TaMoSi in P-62m was studied in PBEsol+DMFT, where its electronic heat capacity coefficient γ equals 2.439 mJ/(mol K²).
Mg₄TiAg in P4/mmm was studied in PBEsol+DMFT, where its electronic heat capacity coefficient γ equals 13.194 mJ/(mol K²).
Within r2SCAN, La₃PdIn₁₂ in P4/mmm is found to have an energy above hull of 73 meV/atom, a cohesive energy of 3.27 eV/atom, a states at Fermi level of 0.47 per eV per atom, an unenhanced Sommerfeld coefficient of 17.6 mJ/(mol K²) and a density of 7.72 g/cm³.
Within PBEsol+DMFT, VCo₂Pt in P4/mmm is found to have an electronic heat capacity coefficient γ of 17.268 mJ/(mol K²).
K₃Ag₂NiBr₉ in P2₁/m was studied in r²SCAN+U+rVV10, where its energy above hull equals 46 meV/atom, its states at Fermi level equals 0.22 per eV per atom, its unenhanced Sommerfeld coefficient equals 8.0 mJ/(mol K²) and its density equals 4.32 g/cm³.
Within r2SCAN, YFe₂C₂ in I4/mmm is found to have an energy above hull of 178 meV/atom, a cohesive energy of 5.81 eV/atom, a states at Fermi level of 0.45 per eV per atom, an unenhanced Sommerfeld coefficient of 5.30 mJ/(mol K²) and a density of 6.65 g/cm³.
Within r²SCAN+rVV10, Ba2Se3 in C2/m is found to have a vibrational entropy (50 K) of 46.5 J/(mol K), a vibrational entropy (100 K) of 107.0 J/(mol K), a vibrational entropy (200 K) of 185.0 J/(mol K), a vibrational entropy (298 K) of 233.0 J/(mol K), a vibrational entropy (600 K) of 319.5 J/(mol K) and a vibrational entropy (1000 K) of 383.0 J/(mol K).
Within r2SCAN, La₂Co₃RuGe₄ in P4̄m2 is found to have an energy above hull of 12 meV/atom, a cohesive energy of 4.96 eV/atom, a states at Fermi level of 0.56 per eV per atom, an unenhanced Sommerfeld coefficient of 13.2 mJ/(mol K²) and a density of 7.96 g/cm³.
Within r2SCAN, NaCl-type gallium monotelluride (GaTe) is found to have a vibrational entropy (50 K) of 16.6 J/(mol K), a vibrational entropy (100 K) of 42.2 J/(mol K), a vibrational entropy (200 K) of 74.2 J/(mol K), a vibrational entropy (298 K) of 93.6 J/(mol K), a vibrational entropy (600 K) of 128.2 J/(mol K) and a vibrational entropy (1000 K) of 153.6 J/(mol K). As measured, GaTe (C2/m) has a standard entropy of 85.4 J/(mol K) (298 K, calorimetry).
Lu3MoO in R-3c was studied in PBEsol+DMFT, where its electronic heat capacity coefficient γ equals 6.485 mJ/(mol K²).
Within r2SCAN, Y₂MgCu₂ in Cmmm is found to have an energy above hull of 0.0 meV/atom, a cohesive energy of 3.78 eV/atom, a states at Fermi level of 0.72 per eV per atom, an unenhanced Sommerfeld coefficient of 8.55 mJ/(mol K²) and a density of 4.99 g/cm³.
Within r²SCAN+rVV10, K2Np2TiS6 in C2/m is found to have an energy above hull of 53 meV/atom, a cohesive energy of 4.98 eV/atom, a states at Fermi level of 0.10 per eV per atom, an unenhanced Sommerfeld coefficient of 2.5 mJ/(mol K²), a density of 4.52 g/cm³ and a formation energy with spin-orbit coupling of -1.756 eV/atom.
ZrNb2Mn3 in P4/mmm was studied in r2SCAN, where its energy above hull equals 148 meV/atom, its cohesive energy equals 4.65 eV/atom, its states at Fermi level equals 0.87 per eV per atom, its unenhanced Sommerfeld coefficient equals 12.24 mJ/(mol K²) and its density equals 7.35 g/cm³.
Within PBEsol, IrSb in P63/mmc is found to have an entropy at 298.15 K of 82.96 J/(mol K).
Within r²SCAN+rVV10, harmonic, Ba3Zn2As4 in C2/m is found to have a top of the phonon spectrum by r2SCAN of 244 cm⁻¹, a vibrational entropy at 298 K by r2SCAN of 373.5 J/(mol K), a most imaginary phonon (negative, or 0 if there is none) by r2SCAN of 0 cm⁻¹, a root-mean-square displacement of Zn along one axis at 0 K by r2SCAN with dispersion forces of 0.0485 Å, a mean frequency of Zn's vibrations by r2SCAN of 127 cm⁻¹ and a mean force constant of Zn by r2SCAN of 69 N/m.
Y₃O₃S in R3̄ was studied in r2SCAN, where its vibrational entropy (50 K) equals 7.7 J/(mol K), its vibrational entropy (100 K) equals 35.7 J/(mol K), its vibrational entropy (200 K) equals 100.8 J/(mol K), its vibrational entropy (298 K) equals 154.7 J/(mol K), its vibrational entropy (600 K) equals 265.3 J/(mol K) and its vibrational entropy (1000 K) equals 352.1 J/(mol K).